Simulation summary

## hexagonal Ag3Ba2Sn6 (P-62m, no. 189)
r2SCAN meta-GGA results
volume of the unit cell: 312.5 Å³
number of atoms in the cell: 11

## tetragonal ordered Cu3P0.5As0.5 (P4/mmm, no. 123)
DFT (PBE) results
volume of the unit cell: 101.2 Å³
number of atoms in the cell: 8

## KTaO3 (Pm-3m)
DFT (PBE) results
volume of the unit cell: 65.25 Å³
number of formula units Z: 1

## monoclinic Br5CsLi3Rb (Cm, no. 8)
WC results
volume of the unit cell: 586.7 Å³
number of atoms in the cell: 20

## trigonal InN3Sc2 (P-3m1, no. 164)
DFT-LDA results
volume of the unit cell (Z = 2): 136.4 Å³

## orthorhombic O5PaTa (Pmma, no. 51)
r2SCAN meta-GGA results
volume of the unit cell: 198.7 Å³
number of atoms in the cell: 14
volume per atom: 14.19 Å³

## cubic Ga3O4 (Fd-3m, no. 227)
PET-OMat-S (machine-learned potential) results
volume of the unit cell (Z = 8): 640.0 Å³

## rhombohedral Ag2Ca3Mg7 (R-3m, no. 166)
r2SCAN meta-GGA results
volume of the unit cell (hexagonal axes, 36 atoms): 923.8 Å³
volume per atom: 25.66 Å³

## monoclinic F6LuU (P21/m, no. 11)
r2SCAN meta-GGA results
volume of the unit cell: 205.8 Å³
number of atoms in the cell: 16
volume per atom: 12.86 Å³

## tetragonal AgAuRa (I41md, no. 109)
r2SCAN meta-GGA results
volume of the unit cell (12 atoms): 372.5 Å³

## monoclinic AgCd3PS6 (Cc, no. 9)
r2SCAN meta-GGA results
volume of the unit cell: 1025 Å³
number of atoms in the cell: 44

## orthorhombic CGeSiSn (Pmm2, no. 25)
DFT (PBE) results
volume of the unit cell: 73.86 Å³
number of formula units Z: 1

## tetragonal Cu2RhSc (P4/mmm, no. 123)
HSE06 hybrid DFT results
volume of the unit cell: 56.65 Å³
number of atoms in the cell: 4
volume per atom: 14.16 Å³

## orthorhombic Ag2HgS2Se2Si (Fmm2, no. 42)
r2SCAN meta-GGA results
volume of the unit cell (Z = 4): 772.1 Å³

## orthorhombic N3TaTiV (Imm2, no. 44)
PET-OMat-S (machine-learned potential) results
volume of the unit cell (Z = 2): 118.0 Å³

## rhombohedral BBr12La7 (R-3, no. 148)
r2SCAN+rVV10 results
volume of the unit cell (hexagonal axes): 2020 Å³
number of atoms in the cell: 60
volume per atom: 33.66 Å³